Computed values

CrTiSi in Pnma, No. 62 by r²SCAN -> field gradient Vzz (Ti) 0.66 ×10²¹ V/m², field gradient's asymmetry (Ti) 0.38, quadrupole coupling size (Ti) 3.94 MHz, highest NQR line (Ti) 0.831 MHz, field gradient Vzz (Cr) 2.11 ×10²¹ V/m², field gradient's asymmetry (Cr) 0.86
NiTi₂Si₂ in C2/m, No. 12 by r²SCAN -> field gradient Vzz (Ni) 1.95 ×10²¹ V/m², field gradient's asymmetry (Ni) 0.43, quadrupole coupling size (Ni) 7.64 MHz, highest NQR line (Ni) 3.94 MHz
As₂SeS₂ in R3̄m, No. 166 by r2SCAN+rVV10 -> field gradient Vzz (S) -4.79 ×10²¹ V/m², field gradient's asymmetry (S) 0.00, quadrupole coupling size (S) 8.05 MHz, highest NQR line (S) 4.02 MHz
AgRh₅Mg₂B₂ in P4/mbm, No. 127 by r²SCAN -> field gradient Vzz (B) 0.55 ×10²¹ V/m², field gradient's asymmetry (B) 0.24, quadrupole coupling size (B) 0.541 MHz, highest NQR line (B) 0.273 MHz
SnAu₆CuBa₂ in C2/m, No. 12 by r²SCAN -> field gradient Vzz (Ba) 2.04 ×10²¹ V/m², field gradient's asymmetry (Ba) 0.29, quadrupole coupling size (Ba) 11.6 MHz, highest NQR line (Ba) 5.90 MHz, field gradient Vzz (Cu) -3.44 ×10²¹ V/m², field gradient's asymmetry (Cu) 0.22
PaBa₂Rb₃O₆ in C2/m, No. 12 by r²SCAN -> field gradient Vzz (Ba) 18.5 ×10²¹ V/m², field gradient's asymmetry (Ba) 0.02, quadrupole coupling size (Ba) 106 MHz, highest NQR line (Ba) 52.9 MHz, field gradient Vzz (Pa) 21.2 ×10²¹ V/m², field gradient's asymmetry (Pa) 0.01
SnCo₂La₅ in I4/mcm, No. 140 by r²SCAN -> field gradient Vzz (Co) 2.73 ×10²¹ V/m², field gradient's asymmetry (Co) 0.15, quadrupole coupling size (Co) 27.7 MHz, highest NQR line (Co) 5.93 MHz, field gradient Vzz (Sn) -4.25 ×10²¹ V/m², field gradient's asymmetry (Sn) 0.00
Li2ZnSiTe4 in I-4 by r2SCAN+rVV10 -> field gradient Vzz (Zn) 0.27 ×10²¹ V/m², field gradient's asymmetry (Zn) 0.00, quadrupole coupling size (Zn) 0.808 MHz, highest NQR line (Zn) 0.242 MHz, field gradient Vzz (Si) 0.21 ×10²¹ V/m², field gradient's asymmetry (Si) 0.00